Computed values

- KSr3TaO6 (R-3c): DFT-r2SCAN theoretical lowest direct bandgap 4.40 eV
- Cu2MoSe4 (I-42m): r²SCAN+rVV10 volume per atom 23.2 Å³/atom
- Ta2SiB2 (Cmmm), spin polarisation off: r²SCAN+rVV10 volume per atom 11.4 Å³/atom
- Zn-doped AlSb (10^18.65 cm⁻³) grown at 900 °C with an anion share of 0.5: r²SCAN log10 of the hole concentration in cm⁻³ 18.65, acceptor level EA 0.0334 eV, supersaturation Δμ -0.915 eV